DFT results

Q: What does r2SCAN+SOC give for AgAuBaGa$_{2}$ (Imm2)?
A: The volume of the unit cell is 231.1 Å³, the number of formula units Z is 2 and the volume per atom is 23.11 Å³.

Q: What does TM give for Ta$_{3}$W$_{5}$ (R32)?
A: The volume of the unit cell (hexagonal axes, Z = 3) is 403.3 Å³.

Q: What does r²SCAN give for CTh$_{2}$ (Fd$\bar{3}$m)?
A: The volume of the unit cell is 1200 Å³, the number of formula units Z is 16 and the volume per atom is 25.01 Å³.

Task: estimate the r2SCAN+rVV10 result for WSeS (R-3m).
Answer: volume of the unit cell (hexagonal axes) 367.7 Å³, number of formula units Z 6 and volume per atom 20.43 Å³

Q: What does PET-OMAD-S (machine-learned potential) give for AgCa$_{2}$ (I4/mmm)?
A: The volume of the unit cell is 178.2 Å³ and the number of atoms in the cell is 6.

Q: What does MACE-MPA-0 (machine-learned potential) give for MoNb$_{2}$ (I4/mmm)?
A: The volume of the unit cell is 103.4 Å³ and the number of formula units Z is 2.

Q: What does r2SCAN+U give for F$_{4}$FeFr (P4/mmm)?
A: The volume of the unit cell (Z = 1) is 104.7 Å³.

Q: What does r²SCAN give for La$_{2}$O$_{6}$W (P2/c)?
A: The volume of the unit cell (Z = 4) is 514.8 Å³ and the volume per atom is 14.30 Å³.

Q: What does r²SCAN give for Hg$_{2}$S$_{4}$SeZn$_{3}$ (I$\bar{4}$m2)?
A: The volume of the unit cell is 451.5 Å³ and the number of formula units Z is 2.

Q: What does SevenNet-l3i5 (machine-learned potential) give for Mo$_{6}$S$_{8}$Y (R$\bar{3}$)?
A: The volume of the unit cell (hexagonal axes) is 825.6 Å³ and the number of atoms in the cell is 45.

Task: estimate the BLYP result for SnGe7Si4 (P3m1).
Answer: volume of the unit cell 299.6 Å³ and number of atoms in the cell 12

Q: What does PET-OMAD-S (machine-learned potential) give for MoO$_{5}$Sn (Amm2)?
A: The volume of the unit cell (14 atoms) is 195.1 Å³.